First-principles data

* Ca2AgZn (P4/mmm, #123): DFT (r2SCAN) energy above hull (E_hull) 41 meV per atom, atomization energy per atom 2.37 eV/atom, DOS at E_F 0.71 per eV per atom, γ_band 6.68 mJ/(mol K²), density 4.26 g cm⁻³